Ti2Cr2C3 in No. 166, nonmagnetic calculation by r2SCAN => formation enthalpy -0.5 eV/atom
SICl in P1 by DD-RSH-CAM => computed Eg 3.1 eV
Mg2ScPt9 in R-3m by MACE-MPA-0 (machine-learned potential) => formation enthalpy -0.5 eV/atom
Ag2GaAlSe4 in I-4, F on Se's site, in the growth that favours it most by r²SCAN+rVV10 with HSE06 band edges => defect formation energy of the +1 charge state for EF at the valence band edge 1.18 eV, defect formation energy of the -1 charge state for EF at the valence band edge 3.35 eV
Sr2GeAs2 in No. 14 by PBEsol => formation enthalpy -0.9 eV/atom
Ni3Fe in No. 123, substitutional Li impurity at the Ni site (next to 12 Ni), 1 out of 24 by r2SCAN => unit-cell edge length a 2.486 Å, lattice parameter c 7.021 Å, average distance from the dopant site to its 12 nearest neighbors 2.491 Å, change in cell volume per atom 0.079 %
Pr2O2(CN2) in No. 164 by r2SCAN => V/N 16 Å^3/atom
TlLuTe2 in R-3m, Pb on Tl's site, in the growth that favours it most by r²SCAN+rVV10 with HSE06 band edges (remark: further charges may be stable) => defect formation energy of the +1 charge state for EF at the valence band edge 0.42 eV
KNaMoO2F4 in P4/nmm by r²SCAN+SOC (remark: The holes are so heavy that they may hop rather than move in bands, which the calculation assumes) => Seebeck coefficient at zero doping and 900 K with 1/τ(E) ∝ DOS(E) 360 μV/K
AlB2-type vanadium diboride by PET-OMat-S (machine-learned potential) (remark: without LO-TO splitting) => highest Γ-point phonon frequency 911 cm-1
Sr4Nb5O15 in No. 12 by r2SCAN => shear modulus 102 GPa, E 261 GPa
TlMnBr3 in No. 62 by r²SCAN+U+rVV10 => density-of-states mass of conduction electrons 1.5 mₑ, conduction-band effective DOS at 300 K 4.6e+19 cm^-3, gap to the next-higher conduction band in the same spin channel 0.00 eV, hole effective mass 1.6 mₑ, density-of-states mass md* for holes 1.8 mₑ, effective density of states for holes at T = 300 K 5.9e+19 cm^-3
Cs2AuIF8 in No. 71 by r2SCAN => Cs 5p orbital occupancy per atom 6.0, DOS-weighted average of E − E_VBM over occupied Cs 5p states -6.25 eV, Au 5d orbital occupancy per atom 8.6, DOS-weighted average of E − E_VBM over occupied Au 5d states -3.72 eV, I 5p orbital occupancy per atom 3.0, DOS-weighted average of E − E_VBM over occupied I 5p states -3.07 eV
PdGeS3 in No. 12 by r²SCAN+rVV10 => nearest-neighbour bond length d(Ge–S) 2.23 Å, nearest-neighbour bond length d(Pd–S) 2.33 Å
Y3PtGa3Si2 in No. 189 by r2SCAN => N(EF) with SOC 0.42 per eV per atom
Hf2Pt9Ga in P4/mmm by r2SCAN => mean Bader effective charge QB of Hf 2.00 e, mean Bader effective charge QB of Pt -0.55 e, mean Bader effective charge QB of Ga 0.95 e